A dilute Co solute in Fe2AlB2 (Cmmm) was studied in r2SCAN (remark: it replaces Fe), where its dissolution enthalpy under solute-saturated conditions equals 0.14 eV, its volume change of the host lattice equals 0.6 Å³ per solute atom and its solute magnetic moment equals 1.0 μ_B.

Mn in dilute solid solution in BaTiCuAs2 (I-4m2) was studied in r2SCAN (remark: it replaces Ti), where its dissolution enthalpy under solute-saturated conditions equals -0.49 eV, its volume change of the host lattice equals -0.1 Å³ per solute atom and its solute magnetic moment equals -4.0 μ_B.

Cu in dilute solid solution in TaW7 (P4/mmm) was studied in r2SCAN (remark: it replaces W), where its dissolution enthalpy under solute-saturated conditions equals 1.83 eV and its volume change of the host lattice equals -2.8 Å³ per solute atom.

Nb in dilute solid solution in YNi2Ge2 (I4/mmm) was studied in r2SCAN (remark: it replaces Y), where its dissolution enthalpy under solute-saturated conditions equals 1.19 eV and its volume change of the host lattice equals -10.7 Å³ per solute atom.

Mn in dilute solid solution in Ca2RhCu3 (R-3m) was studied in r2SCAN (remark: it replaces Cu), where its dissolution enthalpy under solute-saturated conditions equals 0.30 eV, its volume change of the host lattice equals 6.0 Å³ per solute atom and its solute magnetic moment equals 3.8 μ_B.

Within r²SCAN+rVV10, a dilute Mn solute in SrPdBi (Pnma) (remark: it replaces Pd) is found to have a dissolution enthalpy under solute-saturated conditions of 0.93 eV, a volume change of the host lattice of 6.1 Å³ per solute atom and a solute magnetic moment of 4.2 μ_B.

Within r2SCAN, a dilute Ba solute on V's site in V8C7 (P4332) is found to have a dissolution enthalpy under solute-saturated conditions of 9.08 eV and a volume change of the host lattice of 14.9 Å³ per solute atom.

Within r2SCAN, P in dilute solid solution in Y4C5 (Pbam) (remark: it replaces C) is found to have a dissolution enthalpy under solute-saturated conditions of 0.89 eV and a volume change of the host lattice of 8.7 Å³ per solute atom.

Within r2SCAN, Cu in dilute solid solution in α-Ti3SiC2 (remark: it replaces Si) is found to have a dissolution enthalpy under solute-saturated conditions of 0.54 eV and a volume change of the host lattice of 1.9 Å³ per solute atom.

Mn in dilute solid solution in HfNi4P2 (P42/mnm) was studied in r2SCAN (remark: it replaces Hf), where its dissolution enthalpy under solute-saturated conditions equals 0.35 eV, its volume change of the host lattice equals -1.2 Å³ per solute atom and its solute magnetic moment equals 4.1 μ_B.

Within r2SCAN, a dilute Co solute in η-Mn3N2 (I4/mmm) (remark: it replaces Mn) is found to have a dissolution enthalpy under solute-saturated conditions of 0.66 eV, a volume change of the host lattice of -3.0 Å³ per solute atom and a solute magnetic moment of 1.5 μ_B.

The dilute O_C defect in Nb3B3C (Cmcm) was studied in r2SCAN, where its dissolution enthalpy under solute-saturated conditions equals 1.04 eV and its volume change of the host lattice equals -0.8 Å³ per solute atom.

A dilute Sb solute in rock-salt HfN (Fm-3m) was studied in r2SCAN (remark: it replaces Hf), where its dissolution enthalpy under solute-saturated conditions equals 6.57 eV and its volume change of the host lattice equals 6.4 Å³ per solute atom.

Sc in dilute solid solution in Ti6Ni16Si7 (Fm-3m) was studied in r2SCAN (remark: it replaces Ti), where its dissolution enthalpy under solute-saturated conditions equals 0.05 eV and its volume change of the host lattice equals 3.7 Å³ per solute atom.

Within r2SCAN, Mn in dilute solid solution in FeNi8 (I4/mmm) (remark: it replaces Fe) is found to have a dissolution enthalpy under solute-saturated conditions of 0.14 eV, a volume change of the host lattice of 1.3 Å³ per solute atom and a solute magnetic moment of 3.4 μ_B.

Within r2SCAN, Te in dilute solid solution in CaF2-type NiSi2 (remark: it replaces Si) is found to have a dissolution enthalpy under solute-saturated conditions of 2.97 eV and a volume change of the host lattice of 17.3 Å³ per solute atom.

Within r²SCAN+rVV10, Ga in dilute solid solution in monoclinic MoTe2 (remark: it replaces Te) is found to have a dissolution enthalpy under solute-saturated conditions of 1.15 eV and a volume change of the host lattice of 0.8 Å³ per solute atom.

The dilute B_Ge defect in LiTbGe (P-62m) was studied in r2SCAN, where its dissolution enthalpy under solute-saturated conditions equals 1.40 eV and its volume change of the host lattice equals -13.2 Å³ per solute atom.